- orthorhombic Re5Fe (Cmmm, orthorhombic): PBEsol+DMFT Sommerfeld constant 20.820 mJ/(mol K²)